Calculated properties

- LiAgRhCl₆ (P3̄1c): DFT (r2SCAN) ρλ product along the least favorable axis 108 ×10⁻¹⁶ Ω m², spin polarization P of the electric current -94 %
- BTeF (R3m): r2SCAN+D3(BJ) (remark: doubtful) hole effective mass (harmonic mean over directions) 0.256 m₀
- NiPdPtAl (Pmmm): DFT (r2SCAN) Ni atomic magnetic moment μ(Ni) 0.66 μ_B, Pd atomic magnetic moment μ(Pd) 0.13 μ_B, Pt atomic magnetic moment μ(Pt) 0.13 μ_B
- BaFeSi4O10 (P4/ncc): LAK E_f -2.9 eV/atom
- PdNi5 (P-62m), (10-10) surface, 15.1 Å film: HSE12s (remark: doubtful) WF 4.0 eV
- Sm₄Mg₃Co₂ (P2/m): DFT (r2SCAN) (remark: metallic, and in good metals electrons carry most of the heat) B/G ratio 1.99, longitudinal wave speed cL 3.54 km/s, transverse sound velocity 1.94 km/s, Debye sound velocity vD 2.16 km/s, Debye characteristic temperature 220 K, minimum lattice contribution to the thermal conductivity 0.48 W/(m·K)
- Sc₃MgC (Pm3̄m): DFT (r2SCAN) relative change in magnetic moment per unit volumetric strain, (dM/M)/(dV/V) -0.49, bulk modulus 88.1 GPa
- R-3m PdCoO2(0001) on Cmcm CaPtO3(110): r2SCAN+rVV10 with HSE06 band edges (remark: this method failed a lab check: a barrier's change between two metals on one substrate) barrier height ΦBn 2.16 eV, barrier height ΦBp 0.952 eV
- CsRb₂CaCl₅ (Immm): r2SCAN+rVV10 shifted to the HSE06 gap zero-frequency electronic refractive index 1.58, electronic dielectric constant 2.51, real part of the complex refractive index at 589 nm 1.60, birefringence in the long-wavelength limit 0.011, double refraction for 589 nm light 0.011, Abbe number Vd 48
- Cu₂O (red copper oxide) (Pn3̄m), substitutional Cl impurity at the O site neighboring a substitutional Cl impurity at the O site: hybrid DFT (HSE06) transition level ε(−/2−) measured from the VBM 1.83 eV, transition level ε(−/2−) measured down from the CBM 0.20 eV
- Ba₃MnTi₂O₉ (P6₃mc): r2SCAN+U shifted to the HSE06 gap threshold energy for direct absorption of 1 per micrometer 3.89 eV, computed optical absorption onset relative to Eg 0.22 eV, threshold energy for direct absorption of 10 per micrometer 4.17 eV, absorption coefficient at 589 nm from direct transitions 0.00 per μm, ideal solar cell efficiency for a 0.5 μm thick absorber with direct absorption only 0.1 %
- 6H-rubidium magnesium hydride, temperature: 300: DFT (r2SCAN) lattice thermal conductivity along the most conductive direction at 300 K (BTE, r2SCAN) 7.06 W/(m·K), lattice contribution to the thermal conductivity at 300 K (directional average, single isotope per element, r2SCAN + BTE) 7.19 W/(m·K), τ_4ph⁻¹/τ_tot⁻¹ for heat-carrying modes (r2SCAN-BTE, T = 300 K) 5.0 %, MFP below which phonons contribute 50% of κ_lat at 300 K (r²SCAN, BTE) 90.9 nm, lattice contribution to the thermal conductivity along a at 300 K (Boltzmann transport, r2SCAN functional) 6.72 W/(m·K), phonon thermal conductivity along b at 300 K from r²SCAN Boltzmann transport calculations 6.72 W/(m·K)
- CaGa2Se4 (Fddd), Ca vacancy, site 8b at 0.12 0.12 0.62, in the growth that favours it most: r2SCAN with HSE06 band edges charge-state +3 formation energy (EF at the VB maximum) 1.43 eV, charge-state +1 formation energy (EF at the VB maximum) 2.00 eV, charge-state 0 formation energy (EF at the VB maximum) 1.92 eV, charge-state -1 formation energy (EF at the VB maximum) 2.59 eV, charge-state -2 formation energy (EF at the VB maximum) 3.37 eV
- CaAu₂(SO₄)₄ (C2/m), negative charge carriers (e⁻): HSE06+SOC (remark: The electrons are so heavy that they may hop rather than move in bands, which the calculation assumes) Seebeck coefficient at 600 K and a carrier concentration of 1e+18 cm⁻³ -797 μV K⁻¹, Seebeck coefficient at 600 K and a carrier concentration of 1e+19 cm⁻³ -599 μV K⁻¹, Seebeck coefficient at 600 K and a carrier concentration of 1e+20 cm⁻³ -400 μV K⁻¹, Seebeck coefficient at 600 K and a carrier concentration of 1e+21 cm⁻³ -202 μV K⁻¹
- amorphous Hf2Si2O5N2: r2SCAN+rVV10 (remark: a learned potential made the glass) isochoric specific heat capacity from harmonic phonons at 500 K 0.439 J g⁻¹ K⁻¹, isochoric specific heat capacity from harmonic phonons at 600 K 0.461 J g⁻¹ K⁻¹
- Zr₄Co₃In₁₆ (P4/mmm): DFT (r2SCAN) σ_abs/V for a small spherical nanoparticle in water at λ = 400–700 nm 11 μm²/μm³, σ_abs/V for a small spherical nanoparticle in water at λ = 700–1350 nm 4.7 μm²/μm³
- NaCa₂ScCl₈ (P2/m): r2SCAN+rVV10 hole effective mass at 10° from [101̄] 5.0 m₀, hole effective mass at 7° from [101] 9.2 m₀, hole effective mass along the b axis 23 m₀
- HgZnS₂ (Pna2₁): DFT (r2SCAN) DOS effective mass md* of the conduction band 0.13 m₀, 300 K effective density of conduction-band states NC 1.1e+18 per cm³, energy offset of the second conduction band from the first 1.15 eV, effective mass of holes 1.0 m₀, DOS effective mass m*_DOS (holes) 1.5 m₀, Nv at 300 K 4.4e+19 per cm³
- Y₂Sc₄InGaC₂ (I4/mmm): PET-OMAD-S (machine-learned potential) E_f -0.6 eV/atom
- CsNaF3 (C2/m): DFT (r2SCAN) closest F–F contact distance 1.72 Å, nearest-neighbour bond length d(Na–F) 2.21 Å, nearest-neighbour bond length d(Cs–F) 2.94 Å
- CuAu-type copper indium ditelluride: r2SCAN+rVV10 mass-specific isochoric heat capacity at 298 K 0.223 J g⁻¹ K⁻¹
- Ag₄In₄Se₅S₃ (P1), +2% (001) biaxial strain: PET-OMat-S (machine-learned potential) strain energy Es 4.487 meV atom⁻¹, average of the two in-plane principal stresses (tension taken as positive) 1.319 GPa
- SrAg₂In (F4̄3m): HISS minimum optical phonon frequency ω_min at the Γ point (imaginary modes negative) 56.50 1/cm
- Sr₃Ga₂O₆ (I4/mmm): a photovoltaic cell's simulation (drift-diffusion, with HSE06's gap and AMSET on r2SCAN's bands) monochromatic cell efficiency η at 520 nm 0.00 %
- K₃Mn₂Cl₇ (I4/mmm): r2SCAN+U+rVV10 mean atoms-in-molecules (AIM) charge on K 0.88 e, mean atoms-in-molecules (AIM) charge on Mn 1.46 e, mean atoms-in-molecules (AIM) charge on Cl -0.80 e
- BaPd₂AsP (I4/mmm): DFT (r2SCAN) bulk modulus B0 73 GPa
- Hf₈Pd₃Cu (P4/mmm): DFT (r2SCAN) rigidity modulus 54.8 GPa, Young's modulus 145 GPa, Poisson ratio (ν) 0.33, density ρ 13.1 g/cm^3, bulk modulus 138 GPa, universal anisotropy index (5G_V/GR + KV/KR − 6) 1.2
- Cu₆InSn (P6̄m2), m/n superlattice, m = 1, n = 1: SCAN+rVV10 mean density of states in a window of roughly ±0.4 eV centred on EF 0.285 states/eV per atom
- Sr₄Nb₂O₉ (P6₃/m), interstitial H atom: DD-RSH-CAM transition level ε(+/−) measured from the VBM 5.01 eV, transition level ε(+/−) measured down from the CBM 2.12 eV
- La₂NCl₃ (Ibam), negative charge carriers (e⁻): HSE06+SOC Seebeck coefficient at 600 K and a carrier concentration of 1e+18 cm⁻³ -652 μV K⁻¹, Seebeck coefficient at 600 K and a carrier concentration of 1e+19 cm⁻³ -455 μV K⁻¹, Seebeck coefficient at 600 K and a carrier concentration of 1e+20 cm⁻³ -264 μV K⁻¹, Seebeck coefficient at 600 K and a carrier concentration of 1e+21 cm⁻³ -108 μV K⁻¹
- Tl3Cu2MgF9 (Pmm2): r2SCAN+U energy above the convex hull 33 meV atom⁻¹, density ρ 7.52 g/cm^3, formation energy with SOC -2.246 eV/atom
- CaLaIrPt (Amm2): TM volume per atom 23 Å³/atom